DFT results

At the a learned potential, on a structure that it relaxed and DFT didn't level, WMo<sub>6</sub>Re<sub>2</sub>C<sub>9</sub> [P-62m, hexagonal] (partner: W(110), face: (0 0 1)) shows a W<sub>ad</sub> on W(110) (MLIP energies and geometry, not DFT-relaxed) of 8.55 J/m2 and a W<sub>ad</sub>/W<sub>coh</sub> with W(110) (MLIP energies and geometry, not DFT-relaxed) of 1.08.